orthorhombic ordered HgS0.25Se0.5Te0.25 (space group #25), I_Se defect, 1 in 8 / PET-OMat-S (machine-learned potential) / substitution energy -0.30 eV
defect chalcopyrite zinc gallium selenide, Cu_Zn defect, 1 in 5 / r2SCAN+D4+SOC (remark: doubtful: it includes the strain energy of another functional's geometry) / substitution energy 1.79 eV
NiAs-type AuSn, Ru_Au defect, 1 in 16 / MS0 (remark: doubtful: it includes the strain energy of another functional's geometry) / substitution energy 0.52 eV
HfTiSe3Te (space group P3m1), Sb substituting for Te, 1 in 4 / r2SCAN+SOC (remark: doubtful: it includes the strain energy of another functional's geometry) / substitution energy 1.34 eV